First-principles data

With r²SCAN, we obtain for cubic Na4Ga3Ge3O12I (space group P-43n) (temperature: 300 K) a frequency below which phonons contribute 50% of κL in 100 nm grains of 53 cm⁻¹ and a frequency below which phonons contribute 90% of κL in 100 nm grains of 145 cm⁻¹. With r2SCAN+rVV10, we obtain for C4H4Li2O6 (space group C2221) (at 300 K) a frequency below which phonons contribute 50% of κL in 100 nm grains of 66 cm⁻¹ and a frequency below which phonons contribute 90% of κL in 100 nm grains of 201 cm⁻¹. With r²SCAN, we obtain for tetragonal Y2Ti2O5Se2 (space group I4/mmm) (temperature: 300 K) a frequency below which phonons contribute 50% of κL in 100 nm grains of 107 cm⁻¹ and a frequency below which phonons contribute 90% of κL in 100 nm grains of 325 cm⁻¹. Calculations on MgV4S8 (space group F-43m) (at 300 K) with r²SCAN yield a frequency below which phonons contribute 50% of κL in 100 nm grains of 75 cm⁻¹ and a frequency below which phonons contribute 90% of κL in 100 nm grains of 127 cm⁻¹. Calculations on tetragonal NbP2S8 (space group P-4n2) (temperature: 300 K) with r²SCAN yield a frequency below which phonons contribute 50% of κL in 100 nm grains of 40 cm⁻¹ and a frequency below which phonons contribute 90% of κL in 100 nm grains of 111 cm⁻¹. With r²SCAN, we obtain for monoclinic Y2IrO6 (space group P2_1/c) (temperature: 600 K) a frequency below which phonons contribute 50% of κL in 100 nm grains of 55 cm⁻¹ and a frequency below which phonons contribute 90% of κL in 100 nm grains of 235 cm⁻¹. Calculations on half-Heusler ErAuSn (space group F-43m) (at 600 K) with r²SCAN yield a frequency below which phonons contribute 50% of κL in 100 nm grains of 57 cm⁻¹ and a frequency below which phonons contribute 90% of κL in 100 nm grains of 121 cm⁻¹. Calculations on tetragonal BaAg2O4 (space group I4_1/a) (temperature: 600 K) with r²SCAN yield a frequency below which phonons contribute 50% of κL in 100 nm grains of 59 cm⁻¹ and a frequency below which phonons contribute 90% of κL in 100 nm grains of 139 cm⁻¹.